orthorhombic NiZr2Si3 in Fmmm, no. 69 | PBEsol+DMFT | electronic heat capacity coefficient γ: 2.340 mJ/(mol K²)
LiCo2SbSe4 in I-42m, -1.5% biaxial strain in the (001) plane, other dimensions held | PBEsol+DMFT | electronic heat capacity coefficient γ: 38.136 mJ/(mol K²)
ZrNi4Au in F-43m | PBEsol+DMFT | electronic heat capacity coefficient γ: 13.932 mJ/(mol K²)
RbTiSe2 in C2/c | PBEsol+DMFT | electronic heat capacity coefficient γ: 25.624 mJ/(mol K²)
hexagonal GaFe6Si in P-6m2, no. 187 | PBEsol+DMFT | electronic heat capacity coefficient γ: 170.80 mJ/(mol K²)
tetragonal CoTa2 in I4/mcm, no. 140 | PBEsol+DMFT | electronic heat capacity coefficient γ: 5.874 mJ/(mol K²)
orthorhombic palladium disulfide (PdS2) in Pnnm, no. 58 | PBEsol+DMFT | electronic heat capacity coefficient γ: 4.320 mJ/(mol K²)
tetragonal In2Co2Sr in I4/mmm, no. 139 | PBEsol+DMFT | electronic heat capacity coefficient γ: 12.655 mJ/(mol K²)
orthorhombic PbCr5 in Cmmm, no. 65, in the unit cell of V5Pb | PBEsol+DMFT | electronic heat capacity coefficient γ: 59.814 mJ/(mol K²)
monoclinic Ru2SrS4O2 in C2, no. 5, +2% (001) biaxial strain | PBEsol+DMFT | electronic heat capacity coefficient γ: 6.966 mJ/(mol K²)
orthorhombic iron monoboride (FeB) in Cmcm, no. 63, -1.2% (001) biaxial strain | PBEsol+DMFT | electronic heat capacity coefficient γ: 28.70 mJ/(mol K²); vs experimental value: unstrained FeB (Pnma): Sommerfeld coefficient = 10.33 mJ/(mol K²)
Ru4IrCo in P3m1, -2.4% uniaxial strain along [11-20] | PBEsol+DMFT | electronic heat capacity coefficient γ: 23.166 mJ/(mol K²)
MoPt2 in I4/mmm | PBEsol+DMFT | electronic heat capacity coefficient γ: 5.400 mJ/(mol K²)
orthorhombic Au5Ru in Cmmm, no. 65 | PBEsol+DMFT | electronic heat capacity coefficient γ: 25.554 mJ/(mol K²)
orthorhombic Cr2CN in Ama2, no. 40 | PBEsol+DMFT | electronic heat capacity coefficient γ: 6.672 mJ/(mol K²)
tetragonal Ti2Hf2O in P4/mmm, no. 123, [110] axis strained uniaxially by +2% | PBEsol+DMFT | electronic heat capacity coefficient γ: 9.830 mJ/(mol K²)
cubic CuZn3S4 in P-43m, no. 215, [111] axis strained uniaxially by +2% | PBEsol+DMFT | electronic heat capacity coefficient γ: 7.704 mJ/(mol K²)
hexagonal Pt6MoNb in P-6m2, no. 187 | PBEsol+DMFT | electronic heat capacity coefficient γ: 12.208 mJ/(mol K²)
Ca2Fe2N3 in C2/m | PBEsol+DMFT | electronic heat capacity coefficient γ: 25.452 mJ/(mol K²)
tetragonal PbNb2 in I4/mmm, no. 139 | PBEsol+DMFT | electronic heat capacity coefficient γ: 3.510 mJ/(mol K²)
TaFeGa5 in P4/mmm, -2.25% biaxial strain in the (001) plane | PBEsol+DMFT | electronic heat capacity coefficient γ: 7.826 mJ/(mol K²)
monoclinic Co2NiSe4 (0 0 1) surface, 10.5 Å thick layer | PBEsol+DMFT | electronic heat capacity coefficient γ: 21.196 mJ/(mol K²)
orthorhombic Co6RhRu in Pmm2, no. 25 | PBEsol+DMFT | electronic heat capacity coefficient γ: 96.24 mJ/(mol K²)
MnOsAl in P4/nmm | PBEsol+DMFT | electronic heat capacity coefficient γ: 11.295 mJ/(mol K²)